DFT results

r²SCAN+rVV10 predicts that P-3m1 silicon ditelluride (0001) on Fm-3m aluminum (111) has a W_sep of 0.82 J/m², a closest atomic contact across the interface of 2.71 angstrom and a work function difference (SiTe2 minus Al) of 0.83 eV.
r²SCAN+rVV10 gives P2_12_12 Pd7Se4 (010) on P-3m1 BaMg2P2 (10-11) (remark: this method failed a lab check: work of separation) a W_sep of 1.81 J/m².
r²SCAN+rVV10 gives P4/nmm LaOF(001) on F-43m SiC(110) a W_sep of 1.96 J/m², a closest atomic contact across the interface of 1.72 angstrom and a potential step due to the interface dipole of -2.41 eV.
r²SCAN+rVV10 predicts that P4/mmm CoPt (001) on P4/mmm TiAlN2 (001) [rock salt (100)] has a W_sep of 3.53 J/m², a closest atomic contact across the interface of 2.50 angstrom and a work function difference (CoPt minus TiAlN2) of 2.62 eV.
r²SCAN+rVV10 predicts that I4/mmm In(101) on Pm-3m YPt3(111) has a W_sep of 2.58 J/m², a closest atomic contact across the interface of 2.72 angstrom and a work function difference (In minus YPt3) of -0.422 eV.
r²SCAN+rVV10 gives Fm-3m lanthanum bismuthide (100) on Pm-3m niobium monoxide (100) a W_sep of 1.60 J/m², a closest atomic contact across the interface of 2.71 angstrom and a work function difference (LaBi minus NbO) of 0.807 eV.
r²SCAN+rVV10 gives rhodium (111) on top of potassium chloride (110) (remark: this method failed a lab check: a work of adhesion's change between two substrates) a W_sep of 0.58 J/m², an adhesion energy W_ad (capped at twice the metal's surface energy) of 0.58 J/m² and a Young–Dupré contact angle of 142 °.
r²SCAN+rVV10 predicts that I4/mcm ditungsten boride (001) on R32 nickel subsulfide (10-11) has a W_sep of 3.96 J/m², a closest atomic contact across the interface of 2.29 angstrom and a work function difference (W2B minus Ni3S2) of 0.34 eV.
r²SCAN+rVV10 gives Fm-3m aluminum (100) on I-42m copper cadmium tin sulfide (001) (remark: this method failed a lab check: work of separation) a W_sep of 0.980 J/m².
r²SCAN+rVV10 predicts that Pbcn Mo2C(101) on P42/nmc HfO2(101) (remark: this method failed a lab check: work of separation) has a W_sep of 1.88 J/m².
r²SCAN+rVV10 gives Fm-3m aluminum (100) on I4/mmm zirconium trialuminide (001) a W_sep of 3.21 J/m², a closest atomic contact across the interface of 2.91 angstrom and a work function difference (Al minus ZrAl3) of 0.0585 eV.
r²SCAN+rVV10 predicts that platinum (001) on top of aluminum fluoride (11−20) (remark: this method failed a lab check: a work of adhesion's change between two substrates) has a W_sep of 0.290 J/m², an adhesion energy W_ad (capped at twice the metal's surface energy) of 0.288 J/m² and a Young–Dupré contact angle of 152 °.
r²SCAN+rVV10 predicts that antimony (0001) on top of lanthanum aluminate (10−14) (remark: this method failed a lab check: a work of adhesion's change between two substrates) has a W_sep of 0.39 J/m² and an adhesion energy W_ad (capped at twice the metal's surface energy) of 0.39 J/m².
r²SCAN+rVV10 predicts that P-3m1 platinum ditelluride (0001) on I-4 Ti3Ge (110) has a W_sep of 1.68 J/m², a closest atomic contact across the interface of 2.64 angstrom and a work function difference (PtTe2 minus Ti3Ge) of 0.74 eV.
r²SCAN+rVV10 gives P6_3/mmc PtSb (10-11) on Fm-3m lithium telluride (111) (remark: this method failed a lab check: work of separation) a W_sep of 0.871 J/m².
r²SCAN+rVV10 predicts that P6/mmm LaCu2 (10-10) on I4_1/amd dimolybdenum nitride (100) has a W_sep of 3.50 J/m², a closest atomic contact across the interface of 1.92 angstrom and a work function difference (LaCu2 minus Mo2N) of 0.0720 eV.
r²SCAN+rVV10 predicts that Fddd RuGa2 (111) on Ia-3 lanthanum oxide (110) has a W_sep of 1.34 J/m², a closest atomic contact across the interface of 1.91 angstrom and a potential step due to the interface dipole of 3.09 eV.
r²SCAN+rVV10 gives Fm-3m NdSb(100) on F-43m InP(110) (remark: this method failed a lab check: work of separation) a W_sep of 0.632 J/m².
r²SCAN+rVV10 predicts that Fm-3m gold (111) on Fm-3m barium fluoride (111) (remark: this method failed a lab check: work of separation) has a W_sep of 0.452 J/m².
r²SCAN+rVV10 gives P4/nmm zirconium monosulfide (001) on P-31m calcium metaantimonate (10-12) (remark: this method failed a lab check: work of separation) a W_sep of 1.94 J/m².
r²SCAN+rVV10 predicts that P4/mbm Nb3B2(100) on Fm-3m Cu(110), fit 2 has a W_sep of 4.19 J/m², a closest atomic contact across the interface of 2.06 angstrom and a work function difference (Nb3B2 minus Cu) of -1.08 eV.
r²SCAN+rVV10 predicts that P4mm PbTiO3(100) on Pnma MgB4(100) has a W_sep of 1.39 J/m² and a closest atomic contact across the interface of 1.42 angstrom.
r²SCAN+rVV10 gives Fm-3m Ag(111) on P42/mnm MoO2(101) a W_sep of 1.33 J/m² and a closest atomic contact across the interface of 2.46 angstrom.
r²SCAN+rVV10 gives Fm-3m strontium oxide (100) on P-3m1 lanthanum oxide (01-11) a W_sep of 0.88 J/m², a closest atomic contact across the interface of 2.37 angstrom and a potential step due to the interface dipole of -0.70 eV.